Pb2HgSnS4 in Pmm2 by PET-OMAD-S (machine-learned potential) -> lowest zone-centre optic mode frequency (negative when imaginary) -35.73 cm^-1
ordered SnPtS₃.₅Te₀.₅ in Cm, +3.6% shear strain between [001] and [010] by HSE -> lowest zone-centre optic mode frequency (negative when imaginary) 71.57 cm^-1
GaSnSb in P-3m1, -3% uniaxial strain along [1-100] by r²SCAN -> lowest zone-centre optic mode frequency (negative when imaginary) 31.31 cm^-1
B1 InN, +1.5% uniaxial strain along [110] by r²SCAN -> lowest zone-centre optic mode frequency (negative when imaginary) 255.2 cm^-1
V₅Pt₇ in C2/m by PET-OMat-S (machine-learned potential) -> lowest zone-centre optic mode frequency (negative when imaginary) 67.61 cm^-1
VNi₅ in Cmmm by r²SCAN -> lowest zone-centre optic mode frequency (negative when imaginary) 181.4 cm^-1
BaLaCu₂Sn₂ in P-3m1 by GGA-PBEsol -> lowest zone-centre optic mode frequency (negative when imaginary) 46.30 cm^-1
KRhTe₂ in P-3m1 by GGA-PBEsol -> lowest zone-centre optic mode frequency (negative when imaginary) 89.13 cm^-1
AgCuAl2Te4 in I-4, +1% biaxial strain in the (100) plane by GGA-PBEsol -> lowest zone-centre optic mode frequency (negative when imaginary) 44.04 cm^-1
ordered CsSnCl₂.₅I₀.₅ in Amm2, +2% biaxial strain in the (001) plane, other dimensions held by HSE -> lowest zone-centre optic mode frequency (negative when imaginary) -118.1 cm^-1
ordered Cd₀.₂₅Hg₀.₂₅Zn₀.₅S in P3m1 by GGA-PBEsol -> lowest zone-centre optic mode frequency (negative when imaginary) 25.64 cm^-1
Rb₂Li₂ThO₄ in C2/m, +2.25% biaxial strain in the (010) plane, other dimensions held by r2SCAN+D3(BJ)-ATM -> lowest zone-centre optic mode frequency (negative when imaginary) 39.38 cm^-1, average high-frequency dielectric constant 3.181, direction-averaged n(0) 1.784
NiAs-type SnCu in P63/mmc by DFT-LDA -> lowest zone-centre optic mode frequency (negative when imaginary) 116.2 cm^-1
SrCoF6 in R-3m, +0.75% uniaxial strain along [1-100] by PET-OMat-S (machine-learned potential) -> lowest zone-centre optic mode frequency (negative when imaginary) -57.07 cm^-1
Al₂B₃P₄As in R3m by r²SCAN -> lowest zone-centre optic mode frequency (negative when imaginary) 84.16 cm^-1
SrMgAg2Zn2 in P-3m1 by HISS -> lowest zone-centre optic mode frequency (negative when imaginary) 62.25 cm^-1
CN in Pnnm, -1% uniaxial strain along [010] by HSE -> lowest zone-centre optic mode frequency (negative when imaginary) 293.7 cm^-1
LiHg₂GaTe₄ in I-42m by MACE-MPA-0 (machine-learned potential) -> lowest zone-centre optic mode frequency (negative when imaginary) 24.36 cm^-1
RuGaCl6 in R-3 by SevenNet-l3i5 (machine-learned potential) -> lowest zone-centre optic mode frequency (negative when imaginary) 79.00 cm^-1
AgInGa₅ in P4/mmm by HSE -> lowest zone-centre optic mode frequency (negative when imaginary) 27.56 cm^-1
NiAu₂ in I4/mmm by HSEsol -> lowest zone-centre optic mode frequency (negative when imaginary) 99.44 cm^-1
CuSn₄ in Ccce by PET-MAD-S 1.6 (machine-learned potential) (remark: doubtful) -> lowest zone-centre optic mode frequency (negative when imaginary) 27.27 cm^-1
ZnSe in P3m1 by GGA-PBEsol -> lowest zone-centre optic mode frequency (negative when imaginary) 21.02 cm^-1
V2TiSiC4 in P3m1 by GGA-PBEsol -> lowest zone-centre optic mode frequency (negative when imaginary) 94.50 cm^-1